Computed values

La₃Ni₆Al₂ (space group Im-3m), (1 0 0) face by r2SCAN -> surface formation energy 1.15 J/m^2
MoSeS (molybdenum sulfide selenide) (space group P-3m1), (0001) face by r2SCAN+D4 -> surface formation energy 0.17 J/m^2